Computed values

compound, symmetry, theory, conventional cell volume (Z = 1) [Å³], volume per atom [Å³]
trigonal ZrV4S10, "P-3m1, #164", rev-vdW-DF2, 266.7, 17.78